CuIrNi2Sc4 in R-3m was studied in r²SCAN, where its formation energy equals -0.60 eV atom⁻¹.
The (100) surface of MgVO2 in I41/amd was studied in r²SCAN, where its surface formation energy equals 1.23 J/m².
Within r2SCAN+U shifted to the HSE06 gap, NiTlTeO6 in P42nm is found to have a computed optical absorption onset relative to Eg of 0.06 eV, a photon energy at which the direct absorption coefficient reaches 10 μm⁻¹ of 1.35 eV, an optical absorption coefficient for vertical transitions at a wavelength of 589 nm of 45 per μm and a photovoltaic efficiency limit of a 0.5 μm film from direct optical transitions of 30.8 %.
Within r2SCAN+rVV10, C4H8Cl3GaO in P21/m is found to have a me* (DOS) of 1.3 m₀, a Nc at room temperature of 3.6e+19 cm⁻³, an energy difference between the first and second conduction bands of 0.33 eV, a hole effective mass of 8.3 m₀, a hole DOS mass mdh of 11 m₀ and an effective DOS Nv (T = 300 K) of 9.7e+20 cm⁻³.
Within HSE06, PdBa3O4 in Pmmm is found to have a computed lowest direct bandgap of 2.33 eV and a computed fundamental gap including spin–orbit effects of 1.71 eV.
Within r2SCAN+rVV10, a monoclinic Ga2O3(100)/ZnSe(110) stack is found to have an ideal work of separation of 0.291 J/m², a minimum atom–atom distance between film and substrate of 2.25 Å and an interface dipole potential of -0.00750 eV.
Within r2SCAN+rVV10 with HSE06 band edges, interstitial In in wurtzite InP in P63mc is found to have a spectral width of the emission at room temperature (e⁻ capture, initial q = +2) of 0.20 eV.
InPtFeO5 in R3m was studied in r2SCAN+U, where its formation energy equals -1.28 eV atom⁻¹.
CB electrons in Ti3La2BaO10 in Cmcm was studied in HSE06 + spin-orbit coupling, where its thermopower S with 1e+18 carriers/cm³ at room temperature equals -474 uV/K, its thermopower S with 1e+19 carriers/cm³ at room temperature equals -276 uV/K and its thermopower S with 1e+20 carriers/cm³ at room temperature equals -88 uV/K.
CB electrons in CsCl-type AlIr was studied in HSE06 + spin-orbit coupling, where its maximum S²σ/τ at room temperature equals 0.30 ×10¹⁰ W/(m K² s), its maximum S²σ/τ at 600 K equals 1.5 ×10¹⁰ W/(m K² s) and its maximum S²σ/τ at 900 K equals 4.0 ×10¹⁰ W/(m K² s).
Within r²SCAN, the 99Ru Mössbauer spectrum of RuPtGaAl in F-43m is found to have a Ru Mössbauer shift δ (w.r.t. Ru metal) of -0.66 mm/s and a Ru Mössbauer quadrupole coupling constant e²qQ of 0.00 mm/s.
WRb2O2F4 in P21/m was studied in r²SCAN, where its lattice thermal conductivity along the a axis at room temperature from the Boltzmann transport equation with r2SCAN equals 0.63 W/m-K, its b-axis κl at room temperature obtained by solving the BTE with the r²SCAN functional equals 0.74 W/m-K, its κL along c at room temperature (r2SCAN-BTE) equals 0.64 W/m-K, its cutoff MFP giving half of the total lattice thermal conductivity at room temperature by the BTE with the r2SCAN meta-GGA equals 4.5 nm and its κL (avg., isotopically pure, 300 K, r2SCAN-BTE) equals 0.68 W/m-K.